Simulation summary

HfZrO4(101) (P-1) [baddeleyite (-101)] grown on BeSiN2(010) (Pna2_1) by r²SCAN+rVV10 => work of interfacial separation 2.33 J m-2, shortest interatomic distance across the interface 1.58 Å, dipole potential step across the interface -1.69 eV
PrCd(100) (Pm-3m) grown on CdO(100) (Fm-3m) by r²SCAN+rVV10 (remark: this method failed a lab check: work of separation) => work of interfacial separation 2.21 J m-2